DFT results

ScAlN₂ [R-3m] was studied in PET-OMAD-S (machine-learned potential), where its volume of the unit cell (hexagonal axes) equals 116.8 Å³ and its number of formula units Z equals 3.
Within BEEF-vdW, MoAs₂ [P-6m2] is found to have a unit cell volume (Z = 1) of 58.64 Å³.
V2AlC MAX phase [P63/mmc] was studied in PET-MAD-S 1.6 (machine-learned potential), where its cell volume V equals 94.72 Å³, its number of atoms in the cell equals 8 and its volume per atom equals 11.84 Å³.
Zn5CdS5Se [P2] was studied in PET-OMAD-S (machine-learned potential), where its volume of the unit cell (Z = 1) equals 246.8 Å³ and its volume per atom equals 20.57 Å³.
Within r2SCAN, CaS3 [Aea2] is found to have a conventional cell volume of 358.3 Å³ and a number of formula units Z of 4.
Within r2SCAN, InGa₃N₃As [Cm] is found to have a unit-cell volume (Z = 2) of 235.1 Å³.
B4P2AsSb [P-4m2] was studied in LDA, where its conventional cell volume (8 atoms) equals 105.3 Å³.
HgH₂ [P4₂/mnm] was studied in LDA, where its unit cell volume (6 atoms) equals 80.34 Å³ and its volume per atom equals 13.39 Å³.
Within PET-OMat-S (machine-learned potential), TaNbN₂ [Amm2] is found to have a conventional cell volume of 260.1 Å³ and a number of formula units Z of 6.
CrFeTe2 [P-3m1] was studied in PBEsol, where its cell volume V equals 73.87 Å³, its number of atoms in the cell equals 4 and its volume per atom equals 18.47 Å³.
Within MS0, Hf₄CN [I4₁md] is found to have a unit cell volume of 373.5 Å³, a number of formula units Z of 4 and a volume per atom of 15.56 Å³.
wurtzite HgTe [P63mc] was studied in LDA, where its cell volume V (4 atoms) equals 132.8 Å³.